DFT results

We ran HSE on ZnSbSe2I (space group C2/m) (in the CdSbSe2I lattice) and found that its calculated band gap is 1.90 eV.

When unstrained InSe (rhombohedral, R3m) is measured, the band gap is 1.32 eV (indirect). We ran HSE06+D3(BJ) on gamma-InSe (uniaxial strain ε = -1.6% along [11-20]) and found that its calculated band gap is 1.27 eV.

We ran r²SCAN on alpha-PbBiVO5 and found that its calculated band gap is 3.12 eV.

When Ga3Al2N4As (space group R3m) is calculated with DFT-LDA, the calculated band gap is 0.00 eV.

When Sc2In4O9 (space group P-3c1) is calculated with r2SCANh, the calculated band gap is 3.94 eV.

When CsDyGeBr6 (space group P312) is calculated with HSE (remark: 4f levels left out), the calculated band gap is 4.46 eV.

We ran HSE on BeZn2STe2 (space group P63mc) (+3% biaxial strain in the (11-20) plane) and found that its calculated band gap is 1.13 eV.

In the lab, SbAsS3 (amorphous) shows an optical gap of 1.93 eV (film, 298 K, indirect allowed Tauc fit, as-prepared, optical transmission). When SbAsS3 (space group P21/c) is calculated with HSE, the calculated band gap is 2.68 eV.